First-principles data

Ba2YZrO6 (C2/m, #12), biaxially strained by +2.4% in the (001) plane, cell otherwise fixed
functional: PBEsol
calculated band-gap energy: 0.00 eV